CdIn2GeAs4 (I-4) / r2SCAN+rVV10 / cell volume V 424.6 Å³ / number of atoms in the cell 16 / volume per atom 26.54 Å³
monoclinic SrGeS3 (C2/m) / r2SCAN+rVV10 / unit cell volume 480.6 Å³ / number of atoms in the cell 20
monoclinic HfTiS3Se (Cm) / r2SCAN+D3(BJ) / unit-cell volume 257.8 Å³ / number of formula units Z 2
orthorhombic CdIn2Se2Te2 (Aem2) / MACE-MPA-0 (machine-learned potential) / volume of the conventional unit cell 952.6 Å³ / number of atoms in the cell 28
tetragonal HgZnO2 (I-42d) / r2SCAN / conventional cell volume 232.0 Å³ / number of formula units Z 4
monoclinic Co4MnO8 (P21/c) / r2SCAN / volume of the unit cell (Z = 2) 222.6 Å³
Ca4Pt (I4/mmm) / r2SCAN / cell volume (Z = 2) 364.3 Å³
rhombohedral Ca3Pd7B2 (R-3m) / r2SCAN / cell volume (hexagonal axes) 596.2 Å³ / number of atoms in the cell 36 / volume per atom 16.56 Å³
hexagonal RhPtGe (P-62m) / r2SCAN / cell volume V 133.5 Å³ / number of atoms in the cell 9
trigonal CdZnTe2 (P3m1) / PBEsol+D3 / unit cell volume 119.3 Å³ / number of formula units Z 1 / volume per atom 29.84 Å³
rhombohedral La2NS (R-3m) / PBEsol / unit cell volume (hexagonal axes) 252.8 Å³ / number of formula units Z 3
monoclinic MgPb5 (C2/m) / r2SCAN / unit cell volume (12 atoms) 357.2 Å³ / volume per atom 29.77 Å³
orthorhombic Ti6Cu2Te (Fmmm) / r2SCAN+rVV10 / conventional cell volume 586.4 Å³ / number of atoms in the cell 36
cubic ScPd2Pb (Fm-3m) / r2SCAN / volume of the conventional unit cell (Z = 4) 292.5 Å³
NbMoSe4 (Pmma) / optB88-vdW / unit cell volume 264.0 Å³ / number of atoms in the cell 12 / volume per atom 22.00 Å³
rhombohedral GeSi4C5 (R3m) / PET-OMat-S (machine-learned potential) / unit cell volume (hexagonal axes) 324.5 Å³ / number of atoms in the cell 30
monoclinic CoAuAs2S2 (P21) / PET-OMat-S (machine-learned potential) / unit-cell volume 206.9 Å³ / number of atoms in the cell 12
orthorhombic GdPdP (Pnma) / r2SCAN / unit cell volume 220.4 Å³ / number of formula units Z 4
rhombohedral MgScCuAg3 (R3m) / r2SCAN / cell volume V (hexagonal axes) 323.1 Å³ / number of formula units Z 3
LaNbS4 (I-4m2) / MACE-MPA-0 (machine-learned potential) / unit cell volume (Z = 2) 345.8 Å³ / volume per atom 28.82 Å³
rhombohedral SrHfO3 (R-3c) / PBEsol / cell volume (hexagonal axes) 406.0 Å³ / number of atoms in the cell 30
CoCu (P-6m2) / LDA / conventional cell volume 20.99 Å³ / number of formula units Z 1 / volume per atom 10.50 Å³
cubic MgZn (Pm-3m) / r2SCAN / unit cell volume 34.57 Å³ / number of formula units Z 1
rhombohedral Bi2FeAlS6 (R3) / PBEsol / unit cell volume (hexagonal axes) 629.0 Å³ / number of formula units Z 3
monoclinic Nb2W4IrPt (Pm) / PET-OMat-S (machine-learned potential) / unit cell volume 131.2 Å³ / number of formula units Z 1 / volume per atom 16.41 Å³
tetragonal NaEuTiO4 (P4/nmm) / r2SCAN / unit cell volume 177.1 Å³ / number of atoms in the cell 14
orthorhombic GeSi2 (Imm2) / MACE-MPA-0 (machine-learned potential) / unit-cell volume 255.6 Å³ / number of formula units Z 4
orthorhombic Ca2IrGaC6 (Pmmm) / r2SCAN / cell volume 276.4 Å³ / number of atoms in the cell 20
monoclinic GaInAl2N4 (C2/m) / HSE06 / volume of the conventional unit cell (16 atoms) 153.7 Å³ / volume per atom 9.609 Å³
monoclinic Cu2HgSiTeS3 (Cm) / r2SCAN / unit cell volume 340.3 Å³ / number of atoms in the cell 16 / volume per atom 21.27 Å³
hexagonal CrN2 (P63/mmc) / B3LYP / unit cell volume (6 atoms) 47.34 Å³ / volume per atom 7.890 Å³
LiNb2S4 (P-3m1) / r2SCAN / volume of the unit cell (7 atoms) 124.3 Å³